[HSE] amorphous Si33.33O66.67, S_O (remark: this method failed its lab check; a learned potential made the glass; HSE06 spreads holes too much in silica): standard deviation over sites of the transition level above valence band (+2/+1) = 0.39 eV, standard deviation over sites of the transition level above valence band (+1/0) = 0.06 eV, standard deviation over sites of the transition level above valence band (+2/0) = 0.19 eV
[HSE] amorphous Zr16.67Si16.67O66.67, V_O (remark: this method failed its lab check; a learned potential made the glass; the carrier often lies away from the defect): standard deviation over sites of the transition level above valence band (0/-2) = 0.24 eV
[HSE] amorphous InGaZnO (atomic ratio In:Ga:Zn:O = 14.3:14.3:14.3:57.1), Y_In defect (remark: this method failed its lab check; a learned potential made the glass): standard deviation over sites of the transition level above valence band (+1/0) = 0.27 eV
[HSE] amorphous La18.18Hf18.18O63.64, Li_i (remark: this method failed its lab check; a learned potential made the glass; the carrier often lies away from the defect): standard deviation over sites of the transition level above valence band (+1/0) = 0.26 eV
[HSE] amorphous Al50N50, S_N (remark: this method failed its lab check in oxides; a learned potential made the glass; the carrier often lies away from the defect): standard deviation over sites of the transition level above valence band (+2/+1) = 0.21 eV, standard deviation over sites of the transition level above valence band (+1/0) = 0.39 eV, standard deviation over sites of the transition level above valence band (0/-1) = 0.37 eV, standard deviation over sites of the transition level above valence band (+1/-1) = 0.32 eV
[HSE] amorphous Al25Si12.5O62.5, V_O (remark: this method failed its lab check; a learned potential made the glass; HSE06 spreads holes too much in silica): standard deviation over sites of the transition level above valence band (+2/+1) = 0.60 eV, standard deviation over sites of the transition level above valence band (+1/0) = 0.77 eV, standard deviation over sites of the transition level above valence band (0/-1) = 0.63 eV, standard deviation over sites of the transition level above valence band (-1/-2) = 0.36 eV, standard deviation over sites of the transition level above valence band (+2/0) = 0.39 eV, standard deviation over sites of the transition level above valence band (0/-2) = 0.25 eV
[HSE] amorphous La18.18Si18.18O63.64, Cl_O (remark: this method failed its lab check; a learned potential made the glass; the carrier often lies away from the defect): standard deviation over sites of the transition level above valence band (+1/0) = 0.27 eV, standard deviation over sites of the transition level above valence band (0/-1) = 1.02 eV, standard deviation over sites of the transition level above valence band (+1/-1) = 0.55 eV
[HSE] amorphous Hf33.33O66.67, La_Hf (remark: this method failed its lab check; a learned potential made the glass; the carrier often lies away from the defect): standard deviation over sites of the transition level above valence band (0/-1) = 0.11 eV
[HSE] amorphous Mg14.29Al28.57O57.14, Rh_Mg (remark: this method failed its lab check; a learned potential made the glass): standard deviation over sites of the transition level above valence band (+2/+1) = 0.29 eV, standard deviation over sites of the transition level above valence band (+1/0) = 0.19 eV, standard deviation over sites of the transition level above valence band (0/-1) = 0.14 eV
[HSE] amorphous Hf16.67Si16.67O66.67, La_Hf (remark: this method failed its lab check; a learned potential made the glass): standard deviation over sites of the transition level above valence band (0/-1) = 0.35 eV
[HSE] amorphous Hf18.18Si18.18O45.45N18.18, Si_O (remark: this method failed its lab check in oxides; a learned potential made the glass; often metastable): standard deviation over sites of the transition level above valence band (+1/-1) = 0.25 eV
[HSE] amorphous Ta28.57O71.43, B_Ta (remark: this method failed its lab check; a learned potential made the glass; the carrier often lies away from the defect): standard deviation over sites of the transition level above valence band (-1/-2) = 0.26 eV